crystal	symmetry	method	remark	result
FeCo2Ni4	R-3m	PET-OMat-S (machine-learned potential)	-	volume of the unit cell (hexagonal axes, 21 atoms) 229.0 Å³
RhPt	R-3m	PBEsol	-	volume of the conventional unit cell (hexagonal axes) 85.65 Å³; number of atoms in the cell 6; volume per atom 14.28 Å³
WSiC2	P3m1	PBEsol	-	cell volume V 46.10 Å³; number of formula units Z 1
PbCu2SiSe2Te2	C2	PET-MAD-S 1.6 (machine-learned potential)	-	cell volume (Z = 2) 417.3 Å³; volume per atom 26.08 Å³
alpha-GeTe	R3m	SCAN	-	cell volume (hexagonal axes) 160.2 Å³; number of atoms in the cell 6; volume per atom 26.70 Å³
BiMn7O12	Im-3	r²SCAN	-	volume of the unit cell (40 atoms) 412.4 Å³
Nb4CrSi3	I4/mcm	PET-OMat-S (machine-learned potential)	-	unit cell volume 489.3 Å³; number of atoms in the cell 32
ScNi2RuC	P4/mmm	r²SCAN	-	unit cell volume (Z = 1) 59.95 Å³
AgCuAl	P21/m	PBEsol	-	unit cell volume (6 atoms) 85.44 Å³
Mn5RuFe4	P4/mmm	SevenNet-l3i5 (machine-learned potential)	doubtful: it relaxed to a cell whose proportions differ from the given one's by over 8%	unit cell volume (10 atoms) 112.0 Å³
Y4As2Se3	P-6m2	PBEsol	-	unit cell volume 239.5 Å³; number of formula units Z 1; volume per atom 26.61 Å³
Sr4PbSe5	I4/m	MACE-MPA-0 (machine-learned potential)	-	unit cell volume 621.0 Å³; number of formula units Z 2
2H-LiNbS2	P63/mmc	r2SCAN+rVV10	-	unit cell volume 125.4 Å³; number of atoms in the cell 8
Ag4Sn	R-3m	r²SCAN	-	cell volume V (hexagonal axes) 286.1 Å³; number of formula units Z 3
GaAl3As2Sb2	P3m1	r²SCAN	-	volume of the conventional unit cell 208.6 Å³; number of formula units Z 1
MnCu5Sn2	P4/mmm	r²SCAN	-	unit cell volume (Z = 1) 115.8 Å³
SnReS4	R3m	optB88-vdW	-	conventional cell volume (hexagonal axes) 367.9 Å³; number of formula units Z 3
Ba2GeAl	R3m	PET-OMAD-S (machine-learned potential)	-	volume of the conventional unit cell (hexagonal axes) 443.8 Å³; number of atoms in the cell 12; volume per atom 36.98 Å³
Sc6As2PSe3	C2/m	r²SCAN	-	cell volume V 481.5 Å³; number of atoms in the cell 24
GaTh2GeTe2	Immm	r²SCAN	-	cell volume V 330.0 Å³; number of formula units Z 2; volume per atom 27.50 Å³
MgCdZn3Se5	Imm2	PBEsol	-	volume of the unit cell 483.5 Å³; number of atoms in the cell 20; volume per atom 24.18 Å³
Cr4Mg	I4/m	PBEsol	-	cell volume V 122.8 Å³; number of formula units Z 2
La3YTe4O4	C2	PBEsol	-	volume of the unit cell (Z = 2) 533.1 Å³
Sn4SSe3	Pmmm	r2SCAN+SOC	-	volume of the unit cell 211.5 Å³; number of formula units Z 1; volume per atom 26.44 Å³